formula  symmetry  functional  wire grid polariser extinction ratio (ER) at 365 nm [dB]  transmittance of the wire-grid polarizer at 365 nm [%]
cubic aluminum nitride  F-43m, cubic  Meep, on r2SCAN with the gap of HSE06  0.0  96